DFT results

- orthorhombic SrCuCrS<sub>3</sub> (Cmcm): r²SCAN root-mean-square displacement of Sr along one axis at 298 K 0.100 Å, root-mean-square displacement of Cu along one axis at 298 K 0.102 Å, root-mean-square displacement of Cr along one axis at 298 K 0.080 Å, root-mean-square displacement of S along one axis at 298 K 0.085 Å
- Ba2O6RuSc (No. 225): r²SCAN root-mean-square displacement of Ba along one axis at 298 K 0.073 Å, root-mean-square displacement of Sc along one axis at 298 K 0.062 Å, root-mean-square displacement of Ru along one axis at 298 K 0.049 Å, root-mean-square displacement of O along one axis at 298 K 0.079 Å
- rock salt RbH: r²SCAN+rVV10 root-mean-square displacement of Rb along one axis at 298 K 0.171 Å, root-mean-square displacement of H along one axis at 298 K 0.212 Å
- monoclinic YAgW<sub>2</sub>O<sub>8</sub> (P2/c): r²SCAN root-mean-square displacement of Ag along one axis at 298 K 0.113 Å, root-mean-square displacement of Y along one axis at 298 K 0.095 Å, root-mean-square displacement of W along one axis at 298 K 0.080 Å, root-mean-square displacement of O along one axis at 298 K 0.108 Å